Computed values

formula; space group; theory; result
In3La2Sr; P4/mmm, tetragonal; DFT-r2SCAN; "Drude plasma energy ħΩ_p 3.41 eV; root mean square (RMS) electron velocity on the Fermi surface 5.31 ×10⁵ m/s; ρ0λ product 25.8 ×10⁻¹⁶ Ω m²; smallest principal plasma frequency 2.95 eV; ħω_p (max) 3.61 eV; electrical resistivity times electron mean free path (ρ·λ) for transport along the best axis 21.8 ×10⁻¹⁶ Ω m²"
MnW3Ta4; P4/mmm, tetragonal; DFT-r2SCAN; "Drude plasma energy ħΩ_p 6.19 eV; root mean square (RMS) electron velocity on the Fermi surface 6.93 ×10⁵ m/s; ρ0λ product 9.76 ×10⁻¹⁶ Ω m²; smallest principal plasma frequency 4.94 eV; ħω_p (max) 6.73 eV; electrical resistivity times electron mean free path (ρ·λ) for transport along the best axis 8.25 ×10⁻¹⁶ Ω m²"
Y2GeSe; R-3m, rhombohedral; r2SCAN+rVV10; "Drude plasma energy ħΩ_p 2.12 eV; root mean square (RMS) electron velocity on the Fermi surface 5.67 ×10⁵ m/s; ρ0λ product 64.0 ×10⁻¹⁶ Ω m²; smallest principal plasma frequency 1.91 eV; ħω_p (max) 2.21 eV; electrical resistivity times electron mean free path (ρ·λ) for transport along the best axis 59.1 ×10⁻¹⁶ Ω m²"
GaRhMn; P63/mmc, hexagonal; DFT-r2SCAN; "Drude plasma energy ħΩ_p 4.88 eV; root mean square (RMS) electron velocity on the Fermi surface 5.85 ×10⁵ m/s; ρ0λ product 12.6 ×10⁻¹⁶ Ω m²; smallest principal plasma frequency 3.86 eV; ħω_p (max) 5.32 eV; electrical resistivity times electron mean free path (ρ·λ) for transport along the best axis 10.7 ×10⁻¹⁶ Ω m²"
Rh2PtTe2; Ibam, orthorhombic; DFT-r2SCAN; "Drude plasma energy ħΩ_p 2.86 eV; root mean square (RMS) electron velocity on the Fermi surface 4.40 ×10⁵ m/s; ρ0λ product 28.7 ×10⁻¹⁶ Ω m²; smallest principal plasma frequency 2.63 eV; ħω_p (max) 3.01 eV; electrical resistivity times electron mean free path (ρ·λ) for transport along the best axis 24.8 ×10⁻¹⁶ Ω m²"
SnAuSr2; P21/m, monoclinic; DFT-r2SCAN; "Drude plasma energy ħΩ_p 2.33 eV; root mean square (RMS) electron velocity on the Fermi surface 3.43 ×10⁵ m/s; ρ0λ product 33.0 ×10⁻¹⁶ Ω m²; smallest principal plasma frequency 1.25 eV; ħω_p (max) 3.28 eV; electrical resistivity times electron mean free path (ρ·λ) for transport along the best axis 17.7 ×10⁻¹⁶ Ω m²"
Nb3S5; P1, triclinic; DFT-r2SCAN; "Drude plasma energy ħΩ_p 0.48 eV; root mean square (RMS) electron velocity on the Fermi surface 1.90 ×10⁵ m/s; ρ0λ product 441 ×10⁻¹⁶ Ω m²; smallest principal plasma frequency 0.42 eV; ħω_p (max) 0.53 eV; electrical resistivity times electron mean free path (ρ·λ) for transport along the best axis 361 ×10⁻¹⁶ Ω m²"
Ga2Ir3V; P4/mmm, tetragonal; DFT-r2SCAN; "Drude plasma energy ħΩ_p 4.63 eV; root mean square (RMS) electron velocity on the Fermi surface 5.58 ×10⁵ m/s; ρ0λ product 14.4 ×10⁻¹⁶ Ω m²; smallest principal plasma frequency 4.28 eV; ħω_p (max) 5.27 eV; electrical resistivity times electron mean free path (ρ·λ) for transport along the best axis 11.3 ×10⁻¹⁶ Ω m²"
Ga2In; I4/mmm, tetragonal; DFT-r2SCAN; "Drude plasma energy ħΩ_p 10.71 eV; root mean square (RMS) electron velocity on the Fermi surface 15.5 ×10⁵ m/s; ρ0λ product 6.91 ×10⁻¹⁶ Ω m²; smallest principal plasma frequency 9.51 eV; ħω_p (max) 11.26 eV; electrical resistivity times electron mean free path (ρ·λ) for transport along the best axis 6.33 ×10⁻¹⁶ Ω m²"
Zr4Ru2Rh; R-3m; DFT-r2SCAN; "Drude plasma energy ħΩ_p 4.29 eV; root mean square (RMS) electron velocity on the Fermi surface 5.32 ×10⁵ m/s; ρ0λ product 15.6 ×10⁻¹⁶ Ω m²; smallest principal plasma frequency 4.27 eV; ħω_p (max) 4.30 eV; electrical resistivity times electron mean free path (ρ·λ) for transport along the best axis 15.6 ×10⁻¹⁶ Ω m²"
AgCoS2O8; C2/m, monoclinic; r2SCAN+U; "Drude plasma energy ħΩ_p 0.39 eV; root mean square (RMS) electron velocity on the Fermi surface 0.99 ×10⁵ m/s; ρ0λ product 335 ×10⁻¹⁶ Ω m²; smallest principal plasma frequency 0.25 eV; ħω_p (max) 0.46 eV; electrical resistivity times electron mean free path (ρ·λ) for transport along the best axis 247 ×10⁻¹⁶ Ω m²"
Al9Pd3Sc2; C2/c, monoclinic; DFT-r2SCAN; "Drude plasma energy ħΩ_p 1.69 eV; root mean square (RMS) electron velocity on the Fermi surface 2.36 ×10⁵ m/s; ρ0λ product 44.4 ×10⁻¹⁶ Ω m²; smallest principal plasma frequency 1.56 eV; ħω_p (max) 1.86 eV; electrical resistivity times electron mean free path (ρ·λ) for transport along the best axis 37.1 ×10⁻¹⁶ Ω m²"
Pd9Cr2Mo; P4/mmm, tetragonal; DFT-r2SCAN; "Drude plasma energy ħΩ_p 3.18 eV; root mean square (RMS) electron velocity on the Fermi surface 2.43 ×10⁵ m/s; ρ0λ product 13.2 ×10⁻¹⁶ Ω m²; smallest principal plasma frequency 2.80 eV; ħω_p (max) 3.35 eV; electrical resistivity times electron mean free path (ρ·λ) for transport along the best axis 12.3 ×10⁻¹⁶ Ω m²"
Cu2AgAu8; Cmmm; DFT-r2SCAN; "Drude plasma energy ħΩ_p 6.58 eV; root mean square (RMS) electron velocity on the Fermi surface 11.1 ×10⁵ m/s; ρ0λ product 13.0 ×10⁻¹⁶ Ω m²; smallest principal plasma frequency 6.40 eV; ħω_p (max) 6.67 eV; electrical resistivity times electron mean free path (ρ·λ) for transport along the best axis 12.2 ×10⁻¹⁶ Ω m²"
Ir2NiCr; I4/mmm, tetragonal; DFT-r2SCAN; "Drude plasma energy ħΩ_p 5.73 eV; root mean square (RMS) electron velocity on the Fermi surface 4.33 ×10⁵ m/s; ρ0λ product 7.01 ×10⁻¹⁶ Ω m²; smallest principal plasma frequency 5.32 eV; ħω_p (max) 5.93 eV; electrical resistivity times electron mean free path (ρ·λ) for transport along the best axis 6.61 ×10⁻¹⁶ Ω m²"
ZnRuNiZr; Pmmm, orthorhombic; DFT-r2SCAN; "Drude plasma energy ħΩ_p 2.97 eV; root mean square (RMS) electron velocity on the Fermi surface 5.19 ×10⁵ m/s; ρ0λ product 30.5 ×10⁻¹⁶ Ω m²; smallest principal plasma frequency 2.77 eV; ħω_p (max) 3.29 eV; electrical resistivity times electron mean free path (ρ·λ) for transport along the best axis 23.2 ×10⁻¹⁶ Ω m²"
Zn3Pd9La; C2/m, monoclinic; DFT-r2SCAN; "Drude plasma energy ħΩ_p 3.78 eV; root mean square (RMS) electron velocity on the Fermi surface 5.08 ×10⁵ m/s; ρ0λ product 18.7 ×10⁻¹⁶ Ω m²; smallest principal plasma frequency 3.35 eV; ħω_p (max) 4.20 eV; electrical resistivity times electron mean free path (ρ·λ) for transport along the best axis 14.8 ×10⁻¹⁶ Ω m²"
SrGa2Al2; I4/mmm; DFT-r2SCAN; "Drude plasma energy ħΩ_p 4.92 eV; root mean square (RMS) electron velocity on the Fermi surface 9.09 ×10⁵ m/s; ρ0λ product 20.2 ×10⁻¹⁶ Ω m²; smallest principal plasma frequency 2.94 eV; ħω_p (max) 5.65 eV; electrical resistivity times electron mean free path (ρ·λ) for transport along the best axis 16.1 ×10⁻¹⁶ Ω m²"
Pt4Pd3Fe2; C2/m, monoclinic; DFT-r2SCAN; "Drude plasma energy ħΩ_p 4.18 eV; root mean square (RMS) electron velocity on the Fermi surface 3.71 ×10⁵ m/s; ρ0λ product 13.0 ×10⁻¹⁶ Ω m²; smallest principal plasma frequency 3.93 eV; ħω_p (max) 4.40 eV; electrical resistivity times electron mean free path (ρ·λ) for transport along the best axis 12.3 ×10⁻¹⁶ Ω m²"
Co3Dy2Si5; Ibam, orthorhombic; DFT-r2SCAN; "Drude plasma energy ħΩ_p 2.72 eV; root mean square (RMS) electron velocity on the Fermi surface 3.03 ×10⁵ m/s; ρ0λ product 21.9 ×10⁻¹⁶ Ω m²; smallest principal plasma frequency 2.40 eV; ħω_p (max) 3.03 eV; electrical resistivity times electron mean free path (ρ·λ) for transport along the best axis 18.7 ×10⁻¹⁶ Ω m²"
RbTe2O6; Fd-3m, cubic; DFT-r2SCAN; "Drude plasma energy ħΩ_p 1.45 eV; root mean square (RMS) electron velocity on the Fermi surface 6.06 ×10⁵ m/s; ρ0λ product 150 ×10⁻¹⁶ Ω m²"
PdSe2S2; P-1; DFT-r2SCAN; "Drude plasma energy ħΩ_p 3.89 eV; root mean square (RMS) electron velocity on the Fermi surface 5.19 ×10⁵ m/s; ρ0λ product 17.9 ×10⁻¹⁶ Ω m²; smallest principal plasma frequency 3.07 eV; ħω_p (max) 4.50 eV; electrical resistivity times electron mean free path (ρ·λ) for transport along the best axis 14.1 ×10⁻¹⁶ Ω m²"
ZnAu2; I4/mmm, tetragonal; DFT-r2SCAN; "Drude plasma energy ħΩ_p 8.50 eV; root mean square (RMS) electron velocity on the Fermi surface 13.4 ×10⁵ m/s; ρ0λ product 9.38 ×10⁻¹⁶ Ω m²; smallest principal plasma frequency 8.45 eV; ħω_p (max) 8.58 eV; electrical resistivity times electron mean free path (ρ·λ) for transport along the best axis 9.28 ×10⁻¹⁶ Ω m²"
Ga5Pt2Ba; Immm, orthorhombic; DFT-r2SCAN; "Drude plasma energy ħΩ_p 4.86 eV; root mean square (RMS) electron velocity on the Fermi surface 8.07 ×10⁵ m/s; ρ0λ product 18.0 ×10⁻¹⁶ Ω m²; smallest principal plasma frequency 3.98 eV; ħω_p (max) 5.65 eV; electrical resistivity times electron mean free path (ρ·λ) for transport along the best axis 13.5 ×10⁻¹⁶ Ω m²"